Simulation summary

Sr4Ni3O9 (No. 150) | r²SCAN+U with independent particles and r²SCAN+U's gap, at long wavelengths | IPA birefringence Δn(0) in the static limit 0.195 | zero-frequency IPA refractive index n(0) 2.42